## SrAg<sub>4</sub>As<sub>2</sub> (strontium silver arsenide) (R-3m)
r²SCAN results
ρ: 7.56 g/cm³
energy relative to competing phases: 24 meV/atom
cohesive energy E<sub>c</sub>: 3.10 eV per atom
density of states at the Fermi level: 0.08 per eV per atom

## 900 °C-grown WSe<sub>2</sub> + 20% WS<sub>2</sub> alloy (anion share 0.8, Nb dopant at 10^20.7 atoms/cm³)
VASP (PBEsol with hybrid band edges) results
remark: an upper limit
log10 of the compensating charge density in cm⁻³: 12